{"compound": "Pd2S3", "space_group": "Cmcm", "method": "r2SCAN+rVV10", "layer height h from lowest to highest nucleus [angstrom]": 3.58, "interlayer distance in the bulk crystal [angstrom]": 5.98, "d_min (interlayer, atom to atom) [angstrom]": 3.47}
{"compound": "monoclinic FeZr4S8", "space_group": "#12", "method": "DFT-r2SCAN", "nearest-neighbour Fe–S distance [angstrom]": 2.51, "nearest-neighbour Zr–S distance [angstrom]": 2.54}
{"compound": "triclinic CaGe2O5", "method": "DFT-PBEsol", "formation enthalpy [eV atom⁻¹]": -2.21}
{"compound": "hexagonal Ca3(BO3)As", "space_group": "#194", "method": "DFT-r2SCAN", "nearest-neighbour B–O distance [angstrom]": 1.37, "nearest-neighbour Ca–O distance [angstrom]": 2.34, "nearest-neighbour Ca–As distance [angstrom]": 3.03}
{"compound": "Zr3N2", "space_group": "Fddd", "method": "DFT-r2SCAN", "density [g/cm^3]": 6.85, "formation energy ΔE_cp relative to the most competing phases [meV atom⁻¹]": 8, "cohesion energy [eV atom⁻¹]": 6.93, "Fermi-level density of states [per eV per atom]": 0.37}
{"compound": "orthorhombic FeGa2(PO4)3", "space_group": "#63", "method": "r2SCAN+U", "density [g/cm^3]": 4.23, "formation energy ΔE_cp relative to the most competing phases [meV atom⁻¹]": 22}
{"compound": "monoclinic BaCdTiSe4", "space_group": "#11", "system": "+2% biaxial strain in the (100) plane", "method": "EV93", "remark": "doubtful", "electron band mass [m₀]": 2.85}
{"compound": "tetragonal BaPd2P2", "space_group": "#123", "method": "DFT-r2SCAN", "rms displacement of Ba along c at 298 K [angstrom]": 0.106, "rms thermal displacement of Ba atoms normal to the c axis at 298 K [angstrom]": 0.102, "rms displacement of Pd along c at 298 K [angstrom]": 0.127, "rms thermal displacement of Pd atoms normal to the c axis at 298 K [angstrom]": 0.097, "rms displacement of P along c at 298 K [angstrom]": 0.095, "rms thermal displacement of P atoms normal to the c axis at 298 K [angstrom]": 0.092}
{"compound": "trigonal Tl3CdMn2Cl9", "space_group": "#164", "method": "r2SCAN+U+rVV10", "energy offset ΔE to the next same-spin valence band [eV]": 0.00}
{"compound": "tetragonal LiAl3As2Se2", "space_group": "#115", "method": "DFT-PBEsol", "lowest zone-center optical phonon frequency (negative if imaginary) [cm⁻¹]": 60.70, "orientationally averaged electronic relative permittivity ε_r,∞": 6.949, "orientationally averaged refractive index in the long-wavelength limit": 2.636, "signed birefringence (n_ε − n_ω)": -0.173}
{"compound": "rhombohedral DyCd2SbO6", "space_group": "#146", "method": "r2SCAN shifted to the HSE06 gap", "ordinary refractive index at 589 nm": 2.03, "index of refraction along c at a wavelength of 589 nm": 1.98}
{"compound": "triclinic C10H2F4O2S", "space_group": "#2", "system": "at 2 GPa", "method": "evGW@r2SCAN", "calculated energy gap [eV]": 5.99}
{"compound": "orthorhombic AuTaSe", "space_group": "#62", "method": "r2SCAN+rVV10", "net spin moment [Bohr magnetons per atom]": 0.00}
{"compound": "hexagonal Ti2Sn", "space_group": "#189", "method": "DFT-r2SCAN", "density [g/cm^3]": 6.374, "mean nearest-neighbor separation [angstrom]": 2.908, "length of lattice vector a [angstrom]": 5.259, "c-axis lattice parameter [angstrom]": 4.665, "mean distance d_avg of the 12 nearest atoms from the Sn site [angstrom]": 2.967}
{"compound": "SrTa2O6", "space_group": "Pnma", "method": "DFT-r2SCAN", "dω/dP of the highest-frequency phonon [cm-1/GPa]": 3.8, "Grüneisen parameter of the highest-frequency mode": 0.57, "lowest mode gamma of vibrations at 50 cm-1 or higher": -0.22, "B_0 [GPa]": 137}
{"compound": "Na2Se3", "space_group": "Pnma", "system": "F on Se's site, site 4c at 0.25 0.25 0.84", "method": "r2SCAN with HSE06 band edges", "(+1/0) donor level above the valence band [eV]": 0.32, "(+1/0) donor level below the conduction band [eV]": 1.07, "(0/-1) acceptor level above the valence band [eV]": 0.33, "(0/-1) acceptor level below the conduction band [eV]": 1.07}
{"compound": "VWAs4", "space_group": "Cm", "method": "DFT-r2SCAN", "plasma energy [eV]": 2.45, "Fermi-surface rms average of v_F [×10⁵ m/s]": 3.79, "bulk resistivity × electron mean free path [×10⁻¹⁶ Ω m²]": 32.7, "lowest Drude plasma frequency [eV]": 1.88, "largest principal value of ω_p [eV]": 3.15, "resistivity–mean free path product along the best axis [×10⁻¹⁶ Ω m²]": 21.6}
{"compound": "MgRh3Zn2", "space_group": "P4/mmm", "method": "DFT-r2SCAN", "ρ × λ (worst axis) [×10⁻¹⁶ Ω m²]": 9.65}
{"compound": "orthorhombic ordered Ga0.5Al0.5N", "space_group": "#33", "system": "element: N, site: N2", "method": "the Bethe-Salpeter equation for an X-ray absorption spectrum (on r2SCAN's bands)", "BSE absorption cross-section at the first N K-edge peak [Mb]": 2.57}
{"compound": "Mn8Ge", "space_group": "Fmmm", "method": "r2SCAN+DMFT at 600 K with a fixed double counting, paramagnetic", "PM-state E_gap (DMFT) [eV]": 0.0, "largest equal-time local moment along one axis in DMFT [μ_B]": 3.48, "largest PM-state long-lived site magnetic moment along one axis calculated with DMFT [μ_B]": 3.23}
{"compound": "monoclinic Sc4FeIr", "space_group": "#15", "method": "DFT-r2SCAN", "Sc-site μ_spin magnitude (incl. SOC) [μ_B]": 0.26, "Fe-site μ_spin magnitude (incl. SOC) [μ_B]": 2.04}
{"compound": "SrHfNi10", "space_group": "Pmmm", "method": "DFT-r2SCAN", "plasma energy [eV]": 3.69, "Fermi-surface rms average of v_F [×10⁵ m/s]": 3.03, "bulk resistivity × electron mean free path [×10⁻¹⁶ Ω m²]": 12.7, "lowest Drude plasma frequency [eV]": 3.08, "largest principal value of ω_p [eV]": 4.14, "resistivity–mean free path product along the best axis [×10⁻¹⁶ Ω m²]": 10.1}
{"compound": "tetragonal Sr2ZnO2IBr", "space_group": "#107", "method": "r2SCAN+SOC", "spin splitting of the valence band [meV]": 0.00, "conduction-band spin splitting Δ_c [meV]": 0.00}
{"compound": "gamma-Sr2GeSe4", "method": "r2SCAN+rVV10", "a-axis hole effective mass [m₀]": 1.3, "hole effective mass along b [m₀]": 1.3, "hole mass parallel to the c-axis [m₀]": 2.6}
{"compound": "monoclinic AgPu2O8", "space_group": "#12", "method": "DFT-r2SCAN", "nearest-neighbour Pu–O distance [angstrom]": 1.80, "nearest-neighbour Ag–O distance [angstrom]": 2.07}
{"compound": "Pt6Ge2Si", "space_group": "P-62m", "method": "optPBE-vdW", "density of electronic states g(E) within roughly 0.2 eV on either side of the Fermi level [states/eV per atom]": 0.233}
{"compound": "rhombohedral ZnSn(BO3)2", "space_group": "#148", "method": "DFT-r2SCAN", "formation enthalpy [eV atom⁻¹]": -2.20}
{"compound": "orthorhombic hydrogen iodate(101) slab", "space_group": "#19", "system": "terminated by O over O", "method": "r2SCAN+rVV10", "shift of the outer O atoms toward the vacuum, relative to the slab midplane [angstrom]": 0.00}
{"compound": "tetragonal ZrVSn", "space_group": "#139", "method": "DFT-r2SCAN", "formation enthalpy [eV atom⁻¹]": -0.40}
{"compound": "tetragonal ordered Ni3Sn0.5Si0.5", "space_group": "#123", "method": "DFT-r2SCAN", "nearest-neighbour spacing d(Ni–Ni) [angstrom]": 2.43, "nearest-neighbour Ni–Si distance [angstrom]": 2.43, "nearest-neighbour Ni–Sn distance [angstrom]": 2.54}
{"compound": "monoclinic Ba2N2Te", "space_group": "#12", "method": "r2SCAN+rVV10", "electron m* (∥ a) [m₀]": 0.23, "effective electron mass in the b direction [m₀]": 0.92, "electron effective mass perpendicular to the ab plane [m₀]": 7.6}
{"compound": "tetragonal Ti2VRu3", "space_group": "#123", "method": "DFT-r2SCAN", "ε_2^inter(3 eV)": 30, "ε_2^inter(5 eV)": 14}